Calculated properties

With DFT-HSE06, we obtain for La3FeAlS7 (space group P63) a calculated direct band gap of 2.89 eV.